Computed values

## Ba2GaGeTe5 (space group Cmc21)
r2SCAN+rVV10 results
cell volume per atom: 34 Å3/atom